{"formula": "Ti8C3N4", "sg": "P4332", "case": "dilute Cu solute", "xc": "r²SCAN", "Cu solution energy E_sol [eV]": 3.22, "copper solution energy E_sol at saturation [eV]": 3.25, "volume change per Cu solute atom [Å3]": 8.7, "excess of the dissolution enthalpy at saturation over its element-referenced value [eV]": 0.02}